DFT results

Q: What does HSE06 give for Zn3Ni36MnO40 (P-1, No. 2)?
A: The cell volume V (Z = 1) is 735.2 Å³.

Task: estimate the LDA result for ZnSe.
Answer: conventional cell volume 173.7 Å³, number of atoms in the cell 8 and volume per atom 21.72 Å³

Q: What does r2SCAN+rVV10 give for B4 MgS?
A: The volume of the unit cell (Z = 2) is 90.04 Å³.

Q: What does MACE-MPA-0 (machine-learned potential) give for Fe4Co (I4/m, No. 87)?
A: The conventional cell volume (Z = 2) is 117.8 Å³.

Task: estimate the MACE-MPA-0 (machine-learned potential) result for CuO (P42/mmc).
Answer: unit cell volume (Z = 2) 44.75 Å³ and volume per atom 11.19 Å³

Q: What does r²SCAN give for Ru3PtVSi5 (P4mm)?
A: The cell volume V (Z = 1) is 127.6 Å³ and the volume per atom is 12.76 Å³.

Q: What does HSE06 give for LiGaBO3 (P-1, No. 2)?
A: The cell volume (Z = 2) is 140.0 Å³.

Task: estimate the MACE-MPA-0 (machine-learned potential) result for TiMoP2 (P-3m1, No. 164).
Answer: unit cell volume (4 atoms) 58.11 Å³

Task: estimate the PBEsol result for InPtAl5 (P4/mmm).
Answer: volume of the unit cell (Z = 1) 126.3 Å³

Q: What does optB88-vdW give for Pd2ZrGa (Fm-3m, No. 225)?
A: The volume of the unit cell is 268.8 Å³ and the number of atoms in the cell is 16.

Q: What does r2SCAN+SOC give for La4Pd5In (P4/mmm)?
A: The volume of the conventional unit cell (Z = 1) is 232.6 Å³.

Task: estimate the r²SCAN result for Lu2ZrO5 (Cmcm, No. 63).
Answer: conventional cell volume (Z = 4) 481.6 Å³